Calculated properties

- tetragonal scheelite BiVO$_{4}$: PET-OMat-S (machine-learned potential) volume of the conventional unit cell (24 atoms) 315.7 Å³, volume per atom 13.15 Å³
- RbCuZrTe3 (P21/m): r²SCAN+rVV10 volume of the conventional unit cell (Z = 2) 379.0 Å³
- KLu$_{2}$PS$_{2}$ (No. 166): r²SCAN+rVV10 volume of the conventional unit cell (hexagonal axes) 421.2 Å³, number of atoms in the cell 18
- Ra$_{2}$AuP (No. 225): r²SCAN+rVV10 volume of the conventional unit cell 517.3 Å³, number of formula units Z 4
- KTaF6 (P312): r²SCAN0 volume of the conventional unit cell 151.8 Å³, number of formula units Z 1, volume per atom 18.97 Å³
- paraelectric LiNbO$_{3}$: r²SCAN+rVV10 volume of the conventional unit cell (hexagonal axes, Z = 6) 316.2 Å³
- ordered Sc$_{0.25}$In$_{0.5}$Al$_{0.25}$N (No. 82): PET-OMat-S (machine-learned potential) volume of the conventional unit cell 227.3 Å³, number of atoms in the cell 16
- Ga$_{3}$As$_{2}$Sb (No. 119): r2SCAN meta-GGA volume of the conventional unit cell 297.2 Å³, number of formula units Z 2
- NbOCl$_{2}$ (No. 5): r²SCAN+D4 volume of the conventional unit cell 328.8 Å³, number of atoms in the cell 16, volume per atom 20.55 Å³
- Ga4PAs3 (R3m): r2SCAN meta-GGA volume of the conventional unit cell (hexagonal axes) 530.4 Å³, number of formula units Z 3
- Ca$_{2}$MnO$_{3}$ (No. 164): PBEsol0 volume of the conventional unit cell 74.30 Å³, number of formula units Z 1
- LiMoO$_{2}$ (No. 2): r2SCAN meta-GGA volume of the conventional unit cell 147.2 Å³, number of formula units Z 4